DFT results

compound, symmetry, functional, result
Ag1 Bi1 S2, R-3m, r2SCAN+rVV10, mean Bader charge (Ag) 0.37 e; mean Bader charge (Bi) 1.42 e; mean Bader charge (S) -0.89 e
Ag1 Ni1 Se2, R-3m, r²SCAN, magnetisation 0.15 T; spin polarisation at Fermi level 54 %
Bi2 Cs2 O5, P1, WC, volume 23.7 Å³ per atom
Bi1 Sc2, P4/nmm, r²SCAN, log moment slope with log volume 1.20; hydrostatic bulk modulus 67.4 GPa